Simulation summary

ZnSrOS (Pca21) by DFT-r2SCAN => field gradient Vzz (Sr) -4.86 ×10²¹ V/m², field gradient's asymmetry (Sr) 0.95, quadrupole coupling size (Sr) 35.9 MHz, highest NQR line (Sr) 5.51 MHz, field gradient Vzz (Zn) 4.98 ×10²¹ V/m², field gradient's asymmetry (Zn) 0.41
Cs5HBr4 (I4/mmm), (110) surface, 10.7 Å film by DFT-r2SCAN => surface energy 0.09 J/m2
film of R-3m RbLuO2(0001) on Cmc21 BaMgF4(010) by r2SCAN+rVV10 with HSE06 band edges => valence offset (film less substrate) 7.61 eV, conduction offset (film less substrate) 3.32 eV
crystalline W3Os on an a-HfO2 substrate, interfacial oxygen 4.5 nm⁻² by DFT-r2SCAN (remark: a learned potential made the glass; this method failed its lab check) => effective work function 4.570 eV
Sn2Sb2Te5 (P-3m1), p-type conduction by HSE06+SOC => Seebeck coefficient at 300 K (doping 1e+18 per cm³) 331 μV/K, Seebeck coefficient at 300 K (doping 1e+19 per cm³) 235 μV/K, Seebeck coefficient at 300 K (doping 1e+20 per cm³) 133 μV/K
Ca2MgNBi (P4/mmm) by DFT-PBEsol => lowest optical phonon at the zone centre (negative if imaginary) 86.03 cm⁻¹
Ag3RuCl8 (silver ruthenium chloride) (C222), ruthenium-99 Mössbauer spectra by r2SCAN+rVV10 => isomer shift against Ru metal (Ru) -0.43 mm/s, quadrupole coupling (Ru) 0.80 mm/s, field gradient Vzz (Ru) 10.3 ×10²¹ V/m², field gradient's asymmetry (Ru) 0.98
NaMn(SCN)3·3H2O (P-3) by r2SCAN+rVV10 => bulk modulus 20 GPa
InGaAl2N4 (indium gallium aluminum nitride) (P-42m), (001) plane strained biaxially by +1% by PBEsol+D3(BJ) => theoretical band gap 1.92 eV
intermetallic Ag3Zn7Ga2 (P2/m) by DFT-r2SCAN => field gradient Vzz (Ga) -4.32 ×10²¹ V/m², field gradient's asymmetry (Ga) 0.44, quadrupole coupling size (Ga) 17.9 MHz, highest NQR line (Ga) 9.22 MHz
NH4NaMnP2O7·3H2O (Cc), (010) face, top layer H, then 2 H by r2SCAN+U => surface energy 0.32 J/m2
RbYIn2Br6 (rubidium yttrium indium bromide) (R3) by DFT-HSE06 => theoretical smallest direct gap 3.837 eV
Fe2TaTe3 (P21/m) by r2SCAN+rVV10 => theoretical band gap 0.00 eV
Sr3V0.5Mn1.5O7 (I4/mmm), substitutionally disordered alloy by r2SCAN+U => mixing energy -11.2 meV/atom, interaction parameter -0.359 eV per shared site, density 5.40 g/cm³, volume above Vegard's law 1.5 %
Mo3P2Te2 (R3m), spin-orbit: if heavy by the Boltzmann equation for a metal (on r2SCAN's electron-phonon coupling, with PBEsol's spin-orbit correction) => phonon-limited resistivity at 300 K in r2SCAN, with any correction for spin-orbit coupling 39.99 μΩ cm, phonon-limited resistivity at 300 K along the best direction 26.80 μΩ cm, ratio of the highest to the lowest resistivity by direction 93.25, mean free path of electrons at 300 K in r2SCAN, with any correction for spin-orbit coupling 7.0 nm, Drude lifetime of the electrons at 300 K in r2SCAN, with any correction for spin-orbit coupling 16.1 fs, resistivity at 300 K of a square wire 8 nm wide in r2SCAN, with any correction for spin-orbit coupling 40.6 μΩ cm
intermetallic Hf2RuCu (Fm-3m) by RPA@r2SCAN => formation energy -0.38 eV/atom
intermetallic Y3Pt4Ga4 (Immm) by DFT-r2SCAN => colour CIELAB (L*) 77, colour CIELAB (a*) 8, colour CIELAB (b*) 5, colour CIELAB (C*) 9
YSi3 (Cmcm) by DFT-PBEsol => formation energy -0.44 eV/atom
Rb2LiAsI6 (I4) by r2SCAN+rVV10 => mean Bader basin volume (Rb) 30.9 Å³, mean Bader basin volume (Li) 4.2 Å³, mean Bader basin volume (As) 18.3 Å³, mean Bader basin volume (I) 49.4 Å³
intermetallic TiPdCuAu (I-4m2) by r2SCAN+SOC => orbital moments (spins along a, Cu) 0.000 μB, orbital moments (spins along a, Au) 0.000 μB
ZrGeSe3S (Cmc21), p-type conduction by r2SCAN+SOC (remark: The undoped crystal's own electrons and holes change the coefficient by 10 μV/K or more up to 10¹⁸ per cm³ at 900 K, and the second set's often at heavier doping and lower temperature too. Those values hang on the gap, and on giving electrons and holes the same relaxation time. r2SCAN usually makes a gap too narrow. HSE06 gives these bands a gap of 1.24 eV) => Seebeck coefficient at 900 K (doping 1e+18 per cm³) 392 μV/K, Seebeck coefficient at 900 K (doping 1e+19 per cm³) 387 μV/K, Seebeck coefficient at 900 K (doping 1e+20 per cm³) 204 μV/K, Seebeck coefficient at 900 K (doping 1e+21 per cm³) 72 μV/K
Fe0.5Ni1.5MnAl (I4/mmm), random alloy by DFT-r2SCAN => mean sizes of spin moments in atomic spheres (Ni) 0.69 μB, mean sizes of spin moments in atomic spheres (Fe) 2.00 μB, mean sizes of spin moments in atomic spheres (Mn) 3.45 μB, mean sizes of spin moments in atomic spheres (Al) 0.07 μB
Cr0.5Mo0.5Si2 (P6222), substitutionally disordered alloy by DFT-r2SCAN => mean nearest neighbour distances (Mo–Si) 2.58 Å, mean nearest neighbour distances (Cr–Si) 2.54 Å
AlBiSeCl4 (I-4) by r2SCAN+rVV10 => mean Bader basin volume (Bi) 23.8 Å³, mean Bader basin volume (Al) 4.5 Å³, mean Bader basin volume (Se) 32.7 Å³, mean Bader basin volume (Cl) 32.9 Å³